DFT results

- FeCoPt3Ni3 (P-4m2): revPBE unit cell volume (Z = 1) 106.1 Å³
- Y-Ru-Rh compound Y$_{6}$RuRh$_{5}$ (Cmmm, orthorhombic): PBEsol unit cell volume (Z = 2) 462.3 Å³
- nickel tungsten oxide (NiW$_{2}$O$_{6}$) (P4$_{2}$/mnm, tetragonal): r2SCAN+U unit cell volume (18 atoms) 193.7 Å³
- Co-Au-Cu-Sn compound CoAuCuSn$_{3}$ (P-3m1, trigonal): r2SCAN unit cell volume (Z = 2) 229.7 Å³